{"compound": "CN2Yb", "space_group": "Pnma", "method": "r²SCAN", "E_form [eV atom⁻¹]": -0.96}